Calculated properties

Crystal, Space group, Theory, Result
triclinic Ni₂AuSe₄, P-1, r2SCAN, average QTAIM atomic volume of Ni 12.3 Å^3; average QTAIM atomic volume of Au 25.1 Å^3; average QTAIM atomic volume of Se 25.7 Å^3
ScZrCo, Cm, r2SCAN, average QTAIM atomic volume of Sc 13.1 Å^3; average QTAIM atomic volume of Zr 19.7 Å^3; average QTAIM atomic volume of Co 24.7 Å^3
RbLiGe2Cl6, C2/c, r2SCAN+rVV10, average QTAIM atomic volume of Rb 28.6 Å^3; average QTAIM atomic volume of Li 3.9 Å^3; average QTAIM atomic volume of Ge 20.8 Å^3; average QTAIM atomic volume of Cl 31.9 Å^3
monoclinic C₁₀H₁₂Co₂N₂O₁₀, P2₁/c, r2SCAN+rVV10, average QTAIM atomic volume of N 13.8 Å^3; average QTAIM atomic volume of H 4.3 Å^3; average QTAIM atomic volume of Co 9.2 Å^3; average QTAIM atomic volume of C 8.1 Å^3; average QTAIM atomic volume of O 15.7 Å^3
tetragonal Ni₂AuAl, P4/mmm, r2SCAN, average QTAIM atomic volume of Ni 12.5 Å^3; average QTAIM atomic volume of Au 19.9 Å^3; average QTAIM atomic volume of Al 6.0 Å^3
rhombohedral Bi₂MgTiO₆, R3, r2SCAN, average QTAIM atomic volume of Bi 17.9 Å^3; average QTAIM atomic volume of Mg 4.6 Å^3; average QTAIM atomic volume of Ti 7.0 Å^3; average QTAIM atomic volume of O 13.1 Å^3
monoclinic Sr₂Ca₃Pt₄, P2₁/c, r2SCAN, average QTAIM atomic volume of Sr 19.8 Å^3; average QTAIM atomic volume of Ca 13.9 Å^3; average QTAIM atomic volume of Pt 35.9 Å^3
monoclinic BaCaPd, P2₁/m, r2SCAN, average QTAIM atomic volume of Ba 36.8 Å^3; average QTAIM atomic volume of Ca 18.7 Å^3; average QTAIM atomic volume of Pd 47.7 Å^3
hexagonal MgMn₆Sn₆, P6/mmm, r2SCAN, average QTAIM atomic volume of Mg 7.5 Å^3; average QTAIM atomic volume of Mn 14.2 Å^3; average QTAIM atomic volume of Sn 25.9 Å^3
monoclinic Rb₃LaF₇, Cm, r2SCAN, average QTAIM atomic volume of Rb 26.3 Å^3; average QTAIM atomic volume of La 18.9 Å^3; average QTAIM atomic volume of F 17.7 Å^3
Nb6W5Mn, Immm, r2SCAN, average QTAIM atomic volume of Nb 14.6 Å^3; average QTAIM atomic volume of W 19.5 Å^3; average QTAIM atomic volume of Mn 14.5 Å^3
HfCoC, P-62m, r2SCAN, average QTAIM atomic volume of Hf 11.3 Å^3; average QTAIM atomic volume of Co 10.9 Å^3; average QTAIM atomic volume of C 11.1 Å^3
BaCu(SeO3)2, Pmn21, r2SCAN+U, average QTAIM atomic volume of Ba 24.2 Å^3; average QTAIM atomic volume of Cu 10.2 Å^3; average QTAIM atomic volume of Se 16.9 Å^3; average QTAIM atomic volume of O 14.9 Å^3
tetragonal LaSc₂Fe, P4/mmm, r2SCAN, average QTAIM atomic volume of La 36.1 Å^3; average QTAIM atomic volume of Sc 15.3 Å^3; average QTAIM atomic volume of Fe 27.9 Å^3
huntite-type DyAl₃(BO₃)₄, -, r2SCAN, average QTAIM atomic volume of Dy 13.3 Å^3; average QTAIM atomic volume of Al 3.2 Å^3; average QTAIM atomic volume of B 1.4 Å^3; average QTAIM atomic volume of O 12.6 Å^3
trigonal KMnPuCl₆, P-31c, r2SCAN+U, average QTAIM atomic volume of K 22.5 Å^3; average QTAIM atomic volume of Mn 11.4 Å^3; average QTAIM atomic volume of Pu 20.7 Å^3; average QTAIM atomic volume of Cl 35.2 Å^3